FeZn in No. 123 / r2SCAN / elastic constant C11 319 GPa / elastic constant C12 21.2 GPa / elastic constant C13 92.3 GPa / elastic constant C33 205 GPa / elastic constant C44 80.3 GPa / elastic constant C66 10.3 GPa